CuZn(110)/Ta2O5(111) (B-type pentoxide type) interface by r2SCAN+rVV10 with HSE06 band edges → electron barrier 1.27 eV
Ti4C3N (R-3m) by G₀W₀@r2SCAN → lifetime of electrons at 2 eV by G0W0 8.6 fs, inelastic mean free path of electrons at 2 eV by G0W0 2.7 nm, inelastic mean free path of electrons at 5 eV by G0W0 0.8 nm, lifetime of holes at 2 eV by G0W0 18.2 fs, inelastic mean free path of holes at 2 eV by G0W0 9.7 nm
cubic BaPtAs by r2SCAN+rVV10 → nearest neighbours (Pt–As) 2.44 Å, nearest neighbours (Ba–As) 3.31 Å
TaCo2B4 (Immm) by r2SCAN → energy of formation -0.48 eV per atom
Nb2AuB2 (Cmmm) by PBEsol → volume 12.5 Å³ per atom
ScAlN2 (C2/m) by HISS → theoretical band gap 3.30 eV
CaCd2Zn2Se5 (R3m) by optB88-vdW → mean electron mass 0.09 electron masses
NiAs-type titanium monoantimonide, 121Sb nuclear gamma resonance (NGR) spectrum by r2SCAN → isomer shift against InSb (Sb) 1.33 mm/s, quadrupole coupling (Sb) -1.53 mm/s, field gradient Vzz (Sb) 3.49 ×10²¹ V/m², field gradient's asymmetry (Sb) 0.01